According to r²SCAN, Sc4B3Bi (P-1) (remark: the magnetic order is undecided) has a largest atomic moment of 0.16 μB, a magnetisation of 0.00 T and a size of the spin polarisation at Fermi level of 0.00 %.
According to r²SCAN, potassium cobalt oxide (K2CoO3) (Cmme) has a largest atomic moment of 2.75 μB, a magnetisation of 0.00 T and a lead of parallel spins over the best other order of -390 meV per magnetic atom.
At the r²SCAN level, lithium silver fluoride (LiAg2F4) (Fddd) (remark: the magnetic order is undecided) shows a largest atomic moment of 0.31 μB, a magnetisation of 0.12 T, a size of the spin polarisation at Fermi level of 100 % and a lead of parallel spins over the best other order of 0.0 meV per magnetic atom.
At the r²SCAN+U level, magnesium vanadium oxide (Mg5VO6) (C2/m) shows a largest atomic moment of 2.19 μB, a magnetisation of 0.00 T and a lead of parallel spins over the best other order of -213 meV per magnetic atom.
At the HSE06 level, sodium nickel tin oxide (Na2NiSn3O8) (R3m) shows a largest atomic moment of 1.71 μB, a magnetisation of 0.00 T and a lead of parallel spins over the best other order of -3 meV per magnetic atom.
According to r²SCAN+rVV10, yttrium hydride (Y3H2) (P-3m1) has a largest atomic moment of 0.42 μB, a magnetisation of 0.00 T, a size of the spin polarisation at Fermi level of 0.00 % and a lead of parallel spins over the best other order of -45 meV per magnetic atom.
At the r²SCAN+U level, copper platinum chromium oxide (CuPtCrO4) (P4_122) shows a largest atomic moment of 2.45 μB, a magnetisation of 0.00 T and a lead of parallel spins over the best other order of -6 meV per magnetic atom.
At the PBEsol level, lutetium manganese cobalt silicide (LuMnCoSi2) (P4/nmm) shows a largest atomic moment of 1.71 μB, a magnetisation of 0.00 T, a size of the spin polarisation at Fermi level of 0.00 % and a lead of parallel spins over the best other order of -4 meV per magnetic atom.